Q: What does r²SCAN+rVV10 give for rhombohedral Ba₄Bi₂S₇ (R-3m, no. 166)?
A: The cell volume (hexagonal axes, Z = 3) is 1163 Å³.

Task: estimate the N12 result for tetragonal Al₄Co₄Ir₂NiPtTi₄ (I-42m, no. 121).
Answer: cell volume (32 atoms) 414.3 Å³

Task: estimate the DFT (PBEsol) result for monoclinic Cd₃SSeTe (Cc, no. 9).
Answer: cell volume (24 atoms) 689.2 Å³

Q: What does vdW-DF3-opt2 give for FeB-type NiY?
A: The cell volume (Z = 4) is 156.9 Å³.

Q: What does MACE-MPA-0 (machine-learned potential) give for rhombohedral In₄P₄SZn (R3m, no. 160)?
A: The cell volume (hexagonal axes) is 767.7 Å³ and the number of atoms in the cell is 30.

Task: estimate the DFT (r2SCAN) result for orthorhombic GeTe₂ (Fdd2, no. 43).
Answer: cell volume (Z = 24) 2752 Å³ and volume per atom 38.23 Å³

Q: What does DFT (r2SCAN) give for tetragonal Cl₅STl₂V (I4mm, no. 107)?
A: The cell volume is 458.0 Å³, the number of atoms in the cell is 18 and the volume per atom is 25.45 Å³.

Task: estimate the MACE-MPA-0 (machine-learned potential) result for rhombohedral Al₇Cu₄Ga (R3m, no. 160).
Answer: cell volume (hexagonal axes, 36 atoms) 582.7 Å³

Q: What does DFT (PBEsol) give for Sr6ZnAl (Pmmm)?
A: The cell volume (Z = 1) is 320.1 Å³.

Task: estimate the SCAN result for orthorhombic Al₄As₃Sb (Amm2, no. 38).
Answer: cell volume 390.0 Å³ and number of formula units Z 2

Q: What does DFT (r2SCAN) give for BaAlRhO4 (R-3)?
A: The cell volume (hexagonal axes, Z = 6) is 630.0 Å³.

Q: What does DFT (PBEsol) give for rhombohedral Ag₂NbO₆Ta (R3, no. 146)?
A: The cell volume (hexagonal axes) is 359.3 Å³ and the number of formula units Z is 3.

Q: What does DFT (PBE) give for Ga2S2Te (I41md)?
A: The cell volume (Z = 4) is 540.4 Å³.

Q: What does DFT (r2SCAN) give for orthorhombic AgCrS₃Sn (Cmcm, no. 63)?
A: The cell volume is 506.6 Å³ and the number of atoms in the cell is 24.

Task: estimate the DFT (PBE) result for MoNi6Rh2 (Immm).
Answer: cell volume (Z = 2) 218.0 Å³ and volume per atom 12.11 Å³

Task: estimate the DFT (PBEsol) result for monoclinic O₂Zr.
Answer: cell volume 138.6 Å³ and number of atoms in the cell 12

Task: estimate the r²SCAN+D4 result for Ge2Sb2Se5 (P-3m1).
Answer: cell volume (9 atoms) 225.2 Å³

Task: estimate the PET-MAD-S 1.6 (machine-learned potential) result for rhombohedral Al₈As₄PSb₃ (R3m, no. 160).
Answer: cell volume (hexagonal axes) 1199 Å³ and number of formula units Z 3

Q: What does MACE-MPA-0+D3(BJ) (machine-learned potential) give for Ga8P3As5 (P2)?
A: The cell volume is 349.1 Å³ and the number of formula units Z is 1.

Q: What does DFT (r2SCAN) give for tetragonal CsO₄OsRb (I-4, no. 82)?
A: The cell volume (Z = 2) is 376.3 Å³.

Q: What does MACE-MPA-0 (machine-learned potential) give for Cs4Pb2Cl4IBr3 (Amm2)?
A: The cell volume is 1229 Å³ and the number of formula units Z is 2.

Task: estimate the rev-vdW-DF2 result for Ge4STe3 (Pm).
Answer: cell volume 210.8 Å³ and number of formula units Z 1

Q: What does DFT (PBEsol) give for orthorhombic Ga₂Hg₃V₂Zn (Fmmm, no. 69)?
A: The cell volume is 523.9 Å³ and the number of formula units Z is 4.

Task: estimate the hybrid DFT (HSE06) result for V7WMo4Pd4 (I4mm).
Answer: cell volume (32 atoms) 457.1 Å³ and volume per atom 14.29 Å³

Q: What does DFT (PBEsol) give for tetragonal Cd₂HgS₃ (I-4m2, no. 119)?
A: The cell volume is 300.5 Å³ and the number of atoms in the cell is 12.

Task: estimate the PET-OMat-S (machine-learned potential) result for triclinic AlInLi₂SSe₃ (P1, no. 1).
Answer: cell volume 195.0 Å³ and number of formula units Z 1

Task: estimate the PET-OMAD-S (machine-learned potential) result for tetragonal CuGa₄Ir₃La₂ (P-4m2, no. 115).
Answer: cell volume (Z = 1) 184.0 Å³ and volume per atom 18.40 Å³

Q: What does DFT (r2SCAN) give for hexagonal C₂SiTi₄Zn (P-6m2, no. 187)?
A: The cell volume (Z = 1) is 106.2 Å³ and the volume per atom is 13.27 Å³.

Q: What does DFT (PBEsol) give for cubic Mo₅Ti₃ (Im-3m, no. 229)?
A: The cell volume (16 atoms) is 243.7 Å³.

Task: estimate the DFT (r2SCAN) result for cubic Co₂NbZn (Fm-3m, no. 225).
Answer: cell volume (16 atoms) 203.8 Å³ and volume per atom 12.74 Å³

Q: What does PET-OMat-S+D3(BJ) (machine-learned potential) give for cubic KLiRbSb (F-43m, no. 216)?
A: The cell volume is 569.9 Å³ and the number of atoms in the cell is 16.

Q: What does DFT (PBEsol) give for rhombohedral CoNi₃Si₅V₃ (R3m, no. 160)?
A: The cell volume (hexagonal axes) is 473.5 Å³ and the number of formula units Z is 3.